Calculated properties

When Ni8Ir18Sn (Immm) is calculated with r2SCAN, harmonic, at constant volume, the CV(298 K) from r2SCAN harmonic phonons is 640 J/(mol K).